We ran r²SCAN on ZnPd3O7 (R-3) (temperature: 300) and found that its max. principal κ_L (300 K, BTE, r2SCAN) is 53.85 W/m-K, its isotopically pure average lattice thermal conductivity at room temperature (r2SCAN, BTE) is 40.37 W/m-K, its proportion of heat-carrying phonon scattering due to four-phonon interactions in an r2SCAN BTE calculation at room temperature is 6.0 %, its phonon mean-free-path at a normalised accumulated thermal conductivity of 0.5 at room temperature (Peierls–Boltzmann equation, r²SCAN) is 259.0 nm, its aa component of the lattice thermal conductivity tensor at room temperature (BTE with r2SCAN force constants) is 53.85 W/m-K and its lattice contribution to the thermal conductivity along b at room temperature (Boltzmann transport, r2SCAN meta-GGA) is 53.85 W/m-K. We ran r²SCAN on CsInSi7Te12 (P1) and found that its max. principal κ_L (300 K, BTE, r2SCAN) is 0.17 W/m-K. We ran r²SCAN on GaNbO4 (C2/m) and found that its max. principal κ_L (300 K, BTE, r2SCAN) is 11.15 W/m-K. When Y2TeS2 (Immm) is calculated with r²SCAN+rVV10, the max. principal κ_L (300 K, BTE, r2SCAN) is 5.84 W/m-K. When AlB3N4 (P-43m) (temperature: 300) is calculated with r²SCAN, the max. principal κ_L (300 K, BTE, r2SCAN) is 127.16 W/m-K, the isotopically pure average lattice thermal conductivity at room temperature (r2SCAN, BTE) is 134.45 W/m-K, the proportion of heat-carrying phonon scattering due to four-phonon interactions in an r2SCAN BTE calculation at room temperature is 1.4 %, the phonon mean-free-path at a normalised accumulated thermal conductivity of 0.5 at room temperature (Peierls–Boltzmann equation, r²SCAN) is 108.7 nm, the aa component of the lattice thermal conductivity tensor at room temperature (BTE with r2SCAN force constants) is 127.16 W/m-K and the lattice contribution to the thermal conductivity along b at room temperature (Boltzmann transport, r2SCAN meta-GGA) is 127.16 W/m-K.